First-principles data

Hf₇ZrC₂N₂ (Pmm2)
functional: BEEF-vdW
cell volume (12 atoms): 192.7 Å³

LuOs₂Si₂ (I4/mmm)
functional: revTPSS
cell volume (10 atoms): 156.1 Å³

NaAl3P2Se2 (P-4m2)
functional: r²SCANh
cell volume: 187.1 Å³
number of atoms in the cell: 8

L12 Ni₃Ga
functional: PET-OMat-S (machine-learned potential)
cell volume (Z = 1): 45.68 Å³

Cs₃KAg₂As₂ (Pm)
functional: MACE-MPA-0 (machine-learned potential)
cell volume: 291.5 Å³
number of atoms in the cell: 8

HfMo₂O₈ (I4̄m2)
functional: r²SCAN
cell volume: 308.9 Å³
number of formula units Z: 2

Ta₃W₂Al₅ (P4/mmm)
functional: GGA-PBEsol
cell volume (10 atoms): 159.0 Å³

PdMg (R3̄m)
functional: GGA-PBEsol
cell volume (hexagonal axes): 93.13 Å³
number of formula units Z: 3
volume per atom: 15.52 Å³

GeTe (F4̄3m)
functional: LDA
cell volume: 285.5 Å³
number of atoms in the cell: 8

CuAu-ordered CuGaS₂ (P4̄m2)
functional: B3PW91
cell volume: 76.10 Å³
number of formula units Z: 1

Ba₂SnTiO₆ (P4/mmm)
functional: GGA-PBEsol
cell volume: 133.3 Å³
number of formula units Z: 1

VBSe₃ (R3̄)
functional: r²SCAN+rVV10
cell volume (hexagonal axes): 561.9 Å³
number of atoms in the cell: 30

HfZrPt2GaBi (I-4)
functional: HSE
cell volume (24 atoms): 505.5 Å³

ZrCu₂Zn (Fm3̄m)
functional: r²SCAN
cell volume: 233.8 Å³
number of atoms in the cell: 16

Nb₂TaAl (P4/mmm)
functional: rSCAN
cell volume: 69.45 Å³
number of formula units Z: 1
volume per atom: 17.36 Å³

YPdAl4 (Cmcm)
functional: r²SCAN
cell volume (24 atoms): 437.5 Å³

Mn₃Ni (Pm3̄m)
functional: LAK
remark: doubtful: a missing or small moment may come from starting with too little spin, or none
cell volume (Z = 1): 43.15 Å³

Mg4Pt2InAl (P-6m2)
functional: HSE
cell volume: 149.6 Å³
number of formula units Z: 1

chalcopyrite AgInTe₂
functional: revPBE
cell volume (16 atoms): 579.7 Å³

Sr₂Ir₃Ge (R3̄m)
functional: SevenNet-l3i5 (machine-learned potential)
cell volume (hexagonal axes, 18 atoms): 351.4 Å³

Zr₃Tc₂Au (P4/mmm)
functional: r²SCAN
cell volume (Z = 1): 110.7 Å³

Cs₂ThSe₃ (C2/m)
functional: r²SCAN+rVV10
cell volume: 898.3 Å³
number of formula units Z: 4

BaPd₂Al (Pmmn)
functional: r²SCAN
cell volume: 191.1 Å³
number of atoms in the cell: 8

NaTlIn₂ICl₃ (Pm)
functional: GGA-PBEsol
cell volume: 236.1 Å³
number of atoms in the cell: 8
volume per atom: 29.51 Å³